{"formula": "Mg2Sr6N", "sg": "Fm-3m", "xc": "r2SCAN", "hull distance [meV/atom]": 7, "E_coh [eV/atom]": 2.37, "total density of states (TDOS) at EF [per eV per atom]": 0.79, "γ_band [mJ/(mol K²)]": 16.74, "density ρ [g/cm^3]": 2.89}
{"formula": "Ir3Cr2V", "sg": "Cmmm", "xc": "r2SCAN", "hull distance [meV/atom]": 1, "E_coh [eV/atom]": 5.87, "total density of states (TDOS) at EF [per eV per atom]": 0.62, "γ_band [mJ/(mol K²)]": 8.70, "density ρ [g/cm^3]": 14.9, "formation energy E_f calculated with spin–orbit coupling (SOC) [eV/atom]": -0.368}
{"formula": "Zn2Au2Mg3", "sg": "Cmmm", "xc": "r2SCAN", "hull distance [meV/atom]": 74, "E_coh [eV/atom]": 2.48, "total density of states (TDOS) at EF [per eV per atom]": 0.28, "γ_band [mJ/(mol K²)]": 4.55, "density ρ [g/cm^3]": 8.28, "formation energy E_f calculated with spin–orbit coupling (SOC) [eV/atom]": -0.355}
{"formula": "SrLaAs2O8", "sg": "I-4", "xc": "r2SCAN", "hull distance [meV/atom]": 103, "E_coh [eV/atom]": 5.10, "total density of states (TDOS) at EF [per eV per atom]": 0.63, "γ_band [mJ/(mol K²)]": 17.8, "density ρ [g/cm^3]": 5.13}